DFT results

| compound | symmetry | theory | result |
|---|---|---|---|
| Ca3 S4 Y1 | Cmmm, no. 65 | r²SCAN | resistivity × MFP, worst axis 31.3 ×10⁻¹⁶ Ω m² |
| Ba1 Pd1 Pt1 Zn1 | R3m, no. 160 | r²SCAN | resistivity × MFP, worst axis 34.5 ×10⁻¹⁶ Ω m² |
| Au4 Ca3 Sn2 Zn2 | P$\bar{3}$m1, no. 164 | r²SCAN | resistivity × MFP, worst axis 27.0 ×10⁻¹⁶ Ω m² |
| Al8 La1 Mn4 | I4/mmm, no. 139 | r²SCAN | resistivity × MFP, worst axis 32.4 ×10⁻¹⁶ Ω m² |
| Bi2 Sb3 Sr8 | Cmmm, no. 65 | r2SCAN+rVV10 | resistivity × MFP, worst axis 113 ×10⁻¹⁶ Ω m²; degree of transport spin polarisation 21 % |
| Ba1 Ca1 Mg2 Pd1 | P4/mmm, no. 123 | r²SCAN | resistivity × MFP, worst axis 23.2 ×10⁻¹⁶ Ω m²; degree of transport spin polarisation 6 % |
| Ni2 Rh1 Sn4 | R$\bar{3}$m, no. 166 | r²SCAN | resistivity × MFP, worst axis 23.4 ×10⁻¹⁶ Ω m² |
| Co1 Pd1 Sn4 | P4/mmm, no. 123 | r²SCAN | resistivity × MFP, worst axis 18.6 ×10⁻¹⁶ Ω m² |
| Al1 Au5 Cu4 | P4/mmm, no. 123 | r²SCAN | resistivity × MFP, worst axis 11.7 ×10⁻¹⁶ Ω m² |
| In1 N2 Ti4 Zn1 | P$\bar{6}$m2, no. 187 | r²SCAN | resistivity × MFP, worst axis 30.1 ×10⁻¹⁶ Ω m² |
| MgGaAlGe | Pm | r²SCAN | resistivity × MFP, worst axis 22.6 ×10⁻¹⁶ Ω m² |
| In3 Pd2 Y2 | C2/m, no. 12 | r²SCAN | resistivity × MFP, worst axis 18.8 ×10⁻¹⁶ Ω m² |
| Ir3 Ti2 Zn1 | P4/mmm, no. 123 | r²SCAN | resistivity × MFP, worst axis 14.4 ×10⁻¹⁶ Ω m² |
| Cr1 Ni1 Si1 | P$\bar{6}$2m, no. 189 | r²SCAN | resistivity × MFP, worst axis 63.7 ×10⁻¹⁶ Ω m² |
| Ag4 Br6 Na1 | Amm2, no. 38 | r2SCAN+rVV10 | resistivity × MFP, worst axis 232 ×10⁻¹⁶ Ω m² |
| Ag2 Ca1 In1 Zn1 | Imm2, no. 44 | r²SCAN | resistivity × MFP, worst axis 13.1 ×10⁻¹⁶ Ω m² |